r2SCAN+U gives Sr2FeTcO6 (space group I4/m) a permittivity at 633 nm (ε1) of 2.8 and a permittivity at 633 nm (ε2) of 3.0.